First-principles data

With r2SCAN + SOC, we obtain for BaNiAs in P63/mmc, no. 194 a spin magnetisation of 0.05 T.

Calculations on Ta2NbFe3 in P4/mmm with r2SCAN + SOC yield a spin magnetisation of 0.41 T.

With r2SCAN + SOC, we obtain for Ni5Pd5Pt2 in C2/m a spin magnetisation of 0.50 T.

With r2SCAN + SOC, we obtain for NiRh3 in Pmmm a spin magnetisation of 0.37 T.

Calculations on ZnMn2Te4 in Fd-3m, no. 227 with r2SCAN + SOC yield a spin magnetisation of 0.50 T.

With r2SCAN + SOC, we obtain for Mo2NiPt8 in C2/m, no. 12 a spin magnetisation of 0.07 T.

Calculations on V2CrRh9 in P4/mmm, no. 123 with r2SCAN + SOC yield a spin magnetisation of 0.13 T.

Calculations on ZrCrAs in P-62m, no. 189 with r2SCAN + SOC yield a spin magnetisation of 0.58 T.

With r2SCAN + SOC, we obtain for VRuRhAl in F-43m a spin magnetisation of 0.21 T.

With r2SCAN + SOC, we obtain for TaFe5 in Cmmm, no. 65 a spin magnetisation of 1.67 T.

With r2SCAN + SOC, we obtain for LaFe2Ge2 in I4/mmm a spin magnetisation of 0.70 T.

Calculations on CrNi14Ge in P4/mmm with r2SCAN + SOC yield a spin magnetisation of 0.33 T.

With r2SCAN + SOC, we obtain for TiFe5 in Cmmm, no. 65 a spin magnetisation of 1.67 T.

With r2SCAN + SOC, we obtain for Fe2RhSi in P4mm, no. 99 a spin magnetisation of 1.24 T.

Calculations on Cr2Co3Ir3 in Pm with r2SCAN + SOC yield a spin magnetisation of 0.16 T.

With r2SCAN + SOC, we obtain for FePt8Ga2 in C2/m, no. 12 a spin magnetisation of 0.30 T.